At the r2SCAN level, Rh<sub>4</sub>Y<sub>13</sub>Sb<sub>9</sub>Te<sub>4</sub> [R3] shows a total magnetic moment of 0.00 μB per formula unit.